Crystal; Space group; System; Method; Result
cadmium beryllium telluride Cd3BeTe4; I-42m, tetragonal; free holes; r2SCAN + spin-orbit coupling; "Seebeck coefficient at 600 K (doping 1e+18 per cm³) 565 μV/K; Seebeck coefficient at 600 K (doping 1e+19 per cm³) 369 μV/K; Seebeck coefficient at 600 K (doping 1e+20 per cm³) 188 μV/K; Seebeck coefficient at 600 K (doping 1e+21 per cm³) 65 μV/K"
ordered Ba0.75Sr0.25Si2O2N2; P1, triclinic; electrons as charge carriers; r2SCAN + spin-orbit coupling; "Seebeck coefficient at 600 K (doping 1e+18 per cm³) -582 μV/K; Seebeck coefficient at 600 K (doping 1e+19 per cm³) -384 μV/K; Seebeck coefficient at 600 K (doping 1e+20 per cm³) -186 μV/K; Seebeck coefficient at 600 K (doping 1e+21 per cm³) -36 μV/K"
KMg(NH)(NH2); Pnma, orthorhombic; electrons as charge carriers; r2SCAN + spin-orbit coupling; "Seebeck coefficient at 600 K (doping 1e+18 per cm³) -474 μV/K; Seebeck coefficient at 600 K (doping 1e+19 per cm³) -279 μV/K; Seebeck coefficient at 600 K (doping 1e+20 per cm³) -111 μV/K"
MgHgZn2Se4; I-42m; electrons; HSE06 + spin-orbit coupling; "Seebeck coefficient at 600 K (doping 1e+18 per cm³) -338 μV/K; Seebeck coefficient at 600 K (doping 1e+19 per cm³) -157 μV/K; Seebeck coefficient at 600 K (doping 1e+20 per cm³) -48 μV/K"